DFT results

monoclinic sodium thulium yttrium sulfide Na3TmY2S6 [C2/m] by r²SCAN (remark: 4f levels left out) → energy above hull (E_hull) 0.0 meV per atom, theoretical density 3.76 g/cc
tetragonal indium gallium iodide In4GaI5 [I4/m] by r²SCAN+rVV10 → energy above hull (E_hull) 81 meV per atom, cohesive energy (E_coh) 2.51 eV atom⁻¹, theoretical density 4.91 g/cc, DFT+SOC formation energy -0.404 eV atom⁻¹
La2BiO5 [C2] by r²SCAN → energy above hull (E_hull) 109 meV per atom, cohesive energy (E_coh) 5.74 eV atom⁻¹, theoretical density 6.95 g/cc, DFT+SOC formation energy -2.644 eV atom⁻¹
SrLa2Te4 [Cmcm] by r²SCAN+rVV10 → energy above hull (E_hull) 75 meV per atom, cohesive energy (E_coh) 4.77 eV atom⁻¹, theoretical density 5.46 g/cc, DFT+SOC formation energy -1.849 eV atom⁻¹
trigonal RbIrIO6 [P312] by r²SCAN → energy above hull (E_hull) 62 meV per atom, cohesive energy (E_coh) 3.72 eV atom⁻¹, theoretical density 5.52 g/cc, DFT+SOC formation energy -0.817 eV atom⁻¹
triclinic C11H12Cl2 [P-1] by r²SCAN+rVV10 → energy above hull (E_hull) 349 meV per atom, cohesive energy (E_coh) 4.50 eV atom⁻¹, theoretical density 1.41 g/cc
monoclinic rubidium cerium aluminum sulfide RbCeAlS4 [P21/m] by r²SCAN+rVV10 → energy above hull (E_hull) 71 meV per atom, cohesive energy (E_coh) 4.73 eV atom⁻¹, theoretical density 3.50 g/cc
monoclinic RbK2BAs2 [C2/c] by r²SCAN+rVV10 → energy above hull (E_hull) 0.0 meV per atom, cohesive energy (E_coh) 3.01 eV atom⁻¹, theoretical density 2.84 g/cc
Ba3CeSe7 [Imm2] by r²SCAN+rVV10 → energy above hull (E_hull) 0.0 meV per atom, cohesive energy (E_coh) 4.58 eV atom⁻¹, theoretical density 5.39 g/cc
orthorhombic zinc beryllium telluride ZnBeTe2 [Pmc21] by r²SCAN+rVV10 → energy above hull (E_hull) 18 meV per atom, cohesive energy (E_coh) 3.12 eV atom⁻¹, theoretical density 5.44 g/cc, DFT+SOC formation energy -0.470 eV atom⁻¹
CsRb2Np3O12 [R-3m] by r²SCAN → energy above hull (E_hull) 53 meV per atom, cohesive energy (E_coh) 5.33 eV atom⁻¹, theoretical density 5.87 g/cc, DFT+SOC formation energy -2.641 eV atom⁻¹
triclinic C13H13N5S [P-1] by r²SCAN+rVV10 → energy above hull (E_hull) 201 meV per atom, cohesive energy (E_coh) 4.94 eV atom⁻¹, theoretical density 1.41 g/cc